First-principles data

cubic Cs3N4H15 (I-43d) / r2SCAN + SOC / r2SCAN band gap with spin-orbit coupling: 4.49 eV